DFT results

| formula | space group | theory | result |
|---|---|---|---|
| B32 LiCd | - | PET-MAD-S 1.6 (machine-learned potential) | volume of the conventional unit cell 296.6 Å³; number of formula units Z 8 |
| Mo4Cr9 | R-3m | PET-OMat-S (machine-learned potential) | volume of the conventional unit cell (hexagonal axes, Z = 3) 507.7 Å³; volume per atom 13.02 Å³ |
| ScPtGa | P-62m | DFT (r2SCAN) | volume of the conventional unit cell 155.3 Å³; number of formula units Z 3 |
| TlCdBr3 | Pnma | DFT (PBE) | volume of the conventional unit cell (20 atoms) 647.6 Å³ |
| Sr2CaAsPO8 | R3m | MACE-MPA-0 (machine-learned potential) | volume of the conventional unit cell (hexagonal axes) 527.6 Å³; number of formula units Z 3 |
| BaGe (barium monogermanide) | Cmcm | DFT (PBEsol) | volume of the conventional unit cell 255.4 Å³; number of atoms in the cell 8 |
| InGa4AlAs6 | Pmm2 | DFT (PBEsol) | volume of the conventional unit cell 283.3 Å³; number of atoms in the cell 12 |
| Ti2CN | Cmmm | GFN1-xTB (tight binding) | volume of the conventional unit cell (Z = 6) 228.8 Å³ |
| NbWSi4 | Amm2 | PET-OMat-S (machine-learned potential) | volume of the conventional unit cell (Z = 2) 173.5 Å³; volume per atom 14.46 Å³ |
| Ta2VC3 | I4/mmm | PET-OMat-S (machine-learned potential) | volume of the conventional unit cell 127.7 Å³; number of atoms in the cell 12; volume per atom 10.64 Å³ |
| AgAu2InSb2 | P-4m2 | DFT (PBEsol) | volume of the conventional unit cell (6 atoms) 139.5 Å³ |
| rock-salt niobium(IV) carbide | - | optB88-vdW | volume of the conventional unit cell 91.92 Å³; number of atoms in the cell 8 |
| Cd3TeS2 | Fdd2 | hybrid DFT (HSE06) | volume of the conventional unit cell 2728 Å³; number of formula units Z 16 |
| Sc4Pb3Ge5 | Cm | DFT (r2SCAN) | volume of the conventional unit cell (24 atoms) 511.5 Å³ |
| CSi3 | P3m1 | Tersoff (force field) | volume of the conventional unit cell (Z = 1) 57.82 Å³ |
| CuS2F | C2221 | r2SCAN+rVV10 | volume of the conventional unit cell 251.7 Å³; number of atoms in the cell 16; volume per atom 15.73 Å³ |
| cubic barium titanium oxide | - | rigid-ion Morse (force field) | volume of the conventional unit cell (5 atoms) 64.12 Å³ |
| CaSnO3 | R-3 | DFT (LDA) | volume of the conventional unit cell (hexagonal axes) 393.2 Å³; number of atoms in the cell 30 |
| Pb3Si5 | Pmm2 | BEEF-vdW | volume of the conventional unit cell 223.4 Å³; number of atoms in the cell 8 |
| Ta8Ni3Pt | P422 | PET-OMat-S (machine-learned potential) | volume of the conventional unit cell 194.2 Å³; number of atoms in the cell 12 |
| CuHfVO5 | P-3m1 | DFT (r2SCAN) | volume of the conventional unit cell 269.6 Å³; number of formula units Z 2; volume per atom 16.85 Å³ |
| Ba3ReN4 | Pmn21 | DFT (r2SCAN) | volume of the conventional unit cell (16 atoms) 362.1 Å³ |
| CsNbTeO6 | Imma | DFT (r2SCAN) | volume of the conventional unit cell 552.2 Å³; number of formula units Z 4; volume per atom 15.34 Å³ |
| VSbI2 | P-3m1 | r2SCAN+rVV10 | volume of the conventional unit cell (Z = 2) 267.3 Å³ |